DFT results

crystal & symmetry & case & theory & remark & result & measured \\
\hline
hexagonal Al₉Ni₂Sr & P6/mmm & - & DFT (r2SCAN) & - & intraband plasma frequency 4.21 eV; Fermi velocity vF (rms) 6.42 ×10⁵ m/s; figure of merit ρ0λ 19.1 ×10⁻¹⁶ Ω m²; ωp,min 3.91 eV; maximum plasma frequency 4.76 eV; ρλ product along the best axis 15.9 ×10⁻¹⁶ Ω m² & - \\
cubic GeV₄S₈ & - & - & DFT (r2SCAN) & - & average linear thermal expansion coefficient at 300 K 11.3 ppm/K; mean coefficient of linear thermal expansion from 300 to 1000 K 12.3 ppm/K; fully quasi-harmonic thermal expansion coefficient at 300 K 11.8 ppm/K; electronic contribution to the CTE -0.1 ppm/K; Grüneisen parameter γ at 300 K 1.04; thermal pressure slope αV·KT at 300 K 2.1 MPa/K & - \\
Nb4WIr5 & P4/mmm & - & DFT (r2SCAN) & - & unscreened free-electron (Drude) plasma energy 7.29 eV; lowest principal unscreened plasma frequency 6.32 eV; lowest plasmon excitation energy 13.61 eV; percentage of solar radiation absorbed by an opaque slab 36 %; visible light transmittance of a 10 nm film 13 %; width of the photon-energy range with hyperbolic dispersion 0.00 eV & - \\
triclinic SrCo₂As₂O₈ & P1̄ & - & r²SCAN+U & - & root-mean-square displacement of Sr along one axis at 298 K 0.094 Å; root-mean-square displacement of Co along one axis at 298 K 0.092 Å; root-mean-square displacement of As along one axis at 298 K 0.078 Å; root-mean-square displacement of O along one axis at 298 K 0.103 Å & - \\
triclinic Hf₃CeO₈ & P1 & at 300 K & DFT (r2SCAN) & - & phonon frequency below which 50% of the heat is carried 62 cm^-1; phonon frequency below which 90% of the heat is carried 250 cm^-1 & - \\
Am4Se7S & P1 & - & DFT (r2SCAN) & - & N(EF) with SOC 1.13 per eV per atom & - \\
monoclinic C₁₄H₁₁KO₄ & C2/c & - & r²SCAN+rVV10 & - & layer exfoliation energy 12.8 meV/Å^2; energy of exfoliation 9 meV per atom; single-layer ionisation potential 5.46 eV; electron affinity of the monolayer 1.69 eV & - \\
AuGe5Se4 & I4/mmm & - & DFT (r2SCAN) & - & optical absorption per unit volume of a small spherical particle in water between 400 and 700 nm 8.2 μm²/μm³; optical absorption per unit volume of a small spherical particle in water between 700 and 1350 nm 2.4 μm²/μm³ & - \\
triclinic ordered ZnGe₀.₁₂₅Si₀.₈₇₅Sb₀.₅As₁.₅ & P1 & - & r²SCANh & - & calculated Eg^SOC 1.34 eV; mass per unit volume 4.94 g/cm3; E_compound − E_competing phases 36 meV per atom & - \\
film of cubic Ni(110) on tetragonal GeO₂(100) & - & - & r²SCAN+rVV10 & - & shortest interatomic distance across the interface 1.89 Å; interface dipole Δ -2.29 eV & - \\
Fm-3m Ag(100) on Fd-3m Ge(100) & - & - & r²SCAN+rVV10 with HSE06 band edges & this method failed a lab check: a barrier's change between two metals on one substrate & n-type Schottky barrier 0.64 eV; p-type Schottky barrier 0.04 eV & Ag on Ge: Schottky barrier for electrons 0.54 eV (300 K, n-type) \\
orthorhombic MnNiSb₂O₈ & Cmmm & - & hybrid DFT (HSE06) & - & magnetic moment 0.4 μB/atom & - \\
rhombohedral LiAsF₆ (lithium hexafluoroarsenate) & R3̄ & S(F) center & DD-RSH-CAM & further charges may be stable & (3+/+) thermodynamic transition level above the valence band edge 5.97 eV; (3+/+) thermodynamic transition level below the conduction band edge 7.58 eV; (+/0) thermodynamic transition level above the valence band edge 7.19 eV; donor ionization energy (+/0) 6.36 eV; acceptor ionization energy (0/-) 9.57 eV; (0/-) thermodynamic transition level below the conduction band edge 3.98 eV & - \\
tetragonal SnCsBrCl₂ & I4/mcm & - & r²SCAN+rVV10 & - & VB1–VB2 splitting 3.00 eV & - \\
B20 GaPd & - & - & r²SCAN + SOC & The undoped crystal's own electrons and holes change the coefficient by 10 μV/K or more up to 10²¹ per cm³ at 300 K, up to 10²¹ at 600 K and up to 10²¹ at 900 K, and the second set's often at heavier doping and lower temperature too. Those values hang on the overlap, and on giving electrons and holes the same relaxation time. HSE06 gives these bands no gap & thermopower of the undoped material at 300 K assuming DOS-proportional scattering -10 μV/K; thermopower of the undoped material at 600 K assuming DOS-proportional scattering -16 μV/K; thermopower of the undoped material at 900 K assuming DOS-proportional scattering -22 μV/K & - \\
monoclinic ordered Cd₀.₂₅Hg₀.₇₅S & Pc & - & Stillinger-Weber (force field) & - & relative energy E_rel (reference: I4̄2m ordering) 0.010 meV per atom & - \\
tetragonal Lu₂SbTe & P4/mmm & - & DFT (PBEsol) & - & calculated band gap Eg 0.0 eV & - \\
ZnCoF5 & P-1 & - & r²SCAN+U & - & AFM ordering temperature (TN) 23 K; mean-field estimate of the ordering temperature 65 K; Curie–Weiss temperature -85 K; magnon bandwidth 9.9 meV; maximum magnon propagation speed 4.7 km s⁻¹; magnon velocity (minimum) 0.59 km s⁻¹ & - \\
trigonal KNaCmF₆ & P3̄ & - & DFT (r2SCAN) & - & formation energy relative to the convex hull 13 meV per atom; crystal binding energy relative to isolated atoms 4.54 eV per atom; mass per unit volume 5.53 g/cm3; total magnetization 6 μB per formula unit; ΔEf with SOC -3.357 eV per atom & - \\
InAl2As2Bi & P3m1 & - & DFT (PBEsol) & - & lowest Γ-point phonon frequency excluding acoustic modes (imaginary reported as negative) 32.67 cm^-1 & - \\
tetragonal Cu₆Eu₂P₅ & I4/mmm & - & DFT (r2SCAN) & - & m(Eu) 6.72 μ_B & - \\
rhombohedral Cr₃InMg₂S₈ & R3̄m & - & DFT (r2SCAN) & - & average spin moment per Cr atom including induced moments 3 μ_B & - \\
triclinic C₄₀H₂₄N₂Ni₂O₁₀ & P1̄ & - & hybrid DFT (HSE06) & - & calculated band gap Eg 3.6 eV & - \\
hexagonal Ga₃Cu₂La & P6/mmm & -0.8% biaxial strain in the (10-10) plane & DFT (PBEsol) & - & lowest Γ-point phonon frequency excluding acoustic modes (imaginary reported as negative) 79.30 cm^-1 & - \\
La2Pt4NiGa3 & C222 & Pb substituting for Ga (5-fold site), 1 in 9 & hybrid DFT (HSE06) & - & substitution energy 1.3 eV & - \\
rhombohedral IrY₃O₆ & R3̄ & V(O) center, site 18f at 0.04 0.21 0.4, in the growth that favours it most & r²SCAN with HSE06 band edges & further charges may be stable & energy of formation for net charge +1 with the electron chemical potential at the VBM 2.26 eV; energy of formation for net charge 0 with the electron chemical potential at the VBM 3.16 eV & - \\
hexagonal Mo₃Ta₂N₅ & P6̄m2 & - & DFT (PBEsol) & - & lowest Γ-point phonon frequency excluding acoustic modes (imaginary reported as negative) 71.81 cm^-1; ρab (phonon-limited, 300 K) 36.86 μΩ cm; c-axis resistivity due to electron-phonon scattering at 300 K 38.69 μΩ cm; electron-phonon coupling constant λ 0.929; electron mean free path (EMFP) at 300 K 3.126 nm & - \\
hexagonal gadolinium(III) oxide & P3̄m1 & -3.6% biaxial strain in the (10-10) plane & rigid-ion Morse (force field) & - & E_strained − E_unstrained -5.705 meV per atom; direction-averaged in-plane stress σip (positive for tension) 0.742 GPa & - \\
rhombohedral BaSnO₃ (barium tin oxide) & R3̄ & - & DFT (r2SCAN) & - & me* 0.40 m0 & BaSnO3 (cubic perovskite, Pm-3m): electron mass 0.36 m_e (film, 7.6e+20 carriers per cm³, heavily n-type doped, nonparabolic band) \\
(011̄2)-oriented rhombohedral Al₂SrAs₂O₇ surface & R32 & - & DFT (r2SCAN) & - & surface energy γ 1.0 J/m² & - \\
tetragonal ZnPbSe₂ & I4̄2d & - & DFT (PBEsol) & doubtful: it relaxed to a cell whose proportions differ from the given one's by over 8% & formation energy from the elements -0.4 eV per atom & - \\
CsMoO2(NO3)3 & C2 & - & DFT (r2SCAN) & - & ν of the strongest IR band 1285 cm^-1; IIR of the strongest band 1329 km/mol; total integrated IR intensity 7661 km/mol; highest LO frequency of the IR-active modes 1644 cm^-1 & - \\